DFT results

orthorhombic LaYO3(100)/cubic Fe(100) | r2SCAN+rVV10 (remark: an idealized interface; this method failed its lab check) | clamped-ion interfacial 1/C -1.5 m²/F | additional equivalent oxide thickness (EOT) with clamped ions -0.5 Å
tetragonal ZrO2(101)/fcc Pt(111) | r2SCAN+rVV10 (remark: an idealized interface; this method failed its lab check) | clamped-ion interfacial 1/C 0.0 m²/F | additional equivalent oxide thickness (EOT) with clamped ions 0.0 Å
Ge3N4/Ge(001), slab 2 of 3 | r2SCAN+rVV10 (remark: an idealized interface; not checked against measurements) | clamped-ion interfacial 1/C 0.9 m²/F | additional equivalent oxide thickness (EOT) with clamped ions 0.3 Å